DFT results

r2SCAN run on Yb5Cu2Cd [I4/mcm] finished: bulk elastic modulus = 39 GPa
PET-OMat-S (machine-learned potential) run on ScIn2AlN4 [C2/m] finished: formation energy per atom = -0.56 eV atom⁻¹